PET-OMat-S (machine-learned potential) run on PdIrGe (Pm) finished: unit cell volume (Z = 3) = 138.7 Å³
SevenNet-l3i5 (machine-learned potential) run on MnCr₅ (Cmmm) finished: unit cell volume = 137.3 Å³, number of atoms in the cell = 12
r²SCAN+rVV10 run on Na3Hf3W8N16 (P-3m1) finished: unit cell volume = 335.7 Å³, number of atoms in the cell = 30
DFT (PBE) run on Ni₄Si₃Ge (Pm) finished: unit cell volume = 100.8 Å³, number of formula units Z = 1, volume per atom = 12.60 Å³
r²SCANh run on LiGaGeSe₄ (I-4) finished: unit cell volume = 346.5 Å³, number of formula units Z = 2, volume per atom = 24.75 Å³
r2SCAN meta-GGA run on Hf₃Nb₃Pt₂ (Pmm2) finished: unit cell volume (Z = 1) = 146.3 Å³
DFT (PBEsol) run on ZrPdIn₂ (P4/mmm) finished: unit cell volume = 76.67 Å³, number of atoms in the cell = 4
HSE06 hybrid DFT run on SnSi₄Ge₄C (Cm) finished: unit cell volume = 398.2 Å³, number of atoms in the cell = 20
r²SCAN+rVV10 run on CIPS (CuInP₂S₆) finished: unit cell volume (40 atoms) = 842.0 Å³
DFT (PBEsol) run on LiCa₃La₃Mg₆Au₈Te₆ (P4/nmm) finished: unit cell volume (Z = 2) = 1279 Å³
DFT (PBEsol) run on Mn2Ge (P-62m) finished: unit cell volume = 119.2 Å³, number of formula units Z = 3
DFT (PBE) run on TiFeCo₂Al₂ (P3m1) finished: unit cell volume (Z = 1) = 72.24 Å³
r²SCAN+D3(BJ)-ATM run on Sr2HfPtO6 (C2/m) finished: unit cell volume (20 atoms) = 257.6 Å³
HISS run on FeSb₂ (I4/mcm) finished: unit cell volume (Z = 4) = 258.0 Å³, volume per atom = 21.50 Å³
rev-vdW-DF2 run on SnCdSTe (R3m) finished: unit cell volume (hexagonal axes) = 314.0 Å³, number of atoms in the cell = 12
DFT (PBEsol) run on Sr₂Ca₂Mg₂Sb₃As (Cm) finished: unit cell volume = 591.9 Å³, number of formula units Z = 2
r2SCAN meta-GGA run on SrSnN₂ (Pbca) finished: unit cell volume = 1096 Å³, number of atoms in the cell = 64
r²SCAN+SOC run on LaRhGa₆ (P4/mmm) finished: unit cell volume (8 atoms) = 149.7 Å³, volume per atom = 18.71 Å³
DFT (PBEsol) run on trirutile NiTa₂O₆ finished: unit cell volume = 201.5 Å³, number of atoms in the cell = 18
DFT (PBEsol) run on Cu₂NiWO₆ (R3) finished: unit cell volume (hexagonal axes) = 304.5 Å³, number of formula units Z = 3
DFT (PBEsol) run on ZrTiS₂ (Pmma) finished: unit cell volume (8 atoms) = 126.1 Å³, volume per atom = 15.76 Å³
EAM (force field) run on FeCo₂Pt (P-6m2) finished: unit cell volume (4 atoms) = 48.06 Å³
HSEsol run on CsCdSb (P-6m2) finished: unit cell volume = 117.7 Å³, number of formula units Z = 1, volume per atom = 39.23 Å³
r2SCAN meta-GGA run on YAlSb (P4/nmm) finished: unit cell volume (6 atoms) = 150.7 Å³, volume per atom = 25.11 Å³
DFT (PBEsol) run on HfBeGa₂ (P4/mmm) finished: unit cell volume (Z = 1) = 58.64 Å³
HSE12+SOC run on Pd₆CuAu₂Zn₃ (Cmmm) finished: unit cell volume (Z = 2) = 354.3 Å³
HSE06 hybrid DFT run on Ru (R-3m) finished: unit cell volume (hexagonal axes, 9 atoms) = 119.1 Å³, volume per atom = 13.24 Å³
vdW-DF-cx run on AgCu₂Sb (P-6m2) finished: unit cell volume = 71.77 Å³, number of atoms in the cell = 4
rSCAN run on Sn3Si (P-4m2) finished: unit cell volume = 98.49 Å³, number of atoms in the cell = 4
PET-MAD-S 1.6+D3(BJ) (machine-learned potential) run on RuO₄ (P-43n) finished: unit cell volume (Z = 8) = 607.7 Å³
SevenNet-0 (machine-learned potential) run on TiGeO₄ (Cmmm) finished: unit cell volume = 123.0 Å³, number of atoms in the cell = 12
optB86b-vdW run on NbTiC (P4/nmm) finished: unit cell volume (6 atoms) = 81.48 Å³